Calculated properties

compound	space group	method	theoretical smallest direct gap [eV]	crystal density [g/cm3]	ΔE vs. competing phases [meV/atom]
SrCd3O4	Pm-3m	HSE06	1.68	7.25	41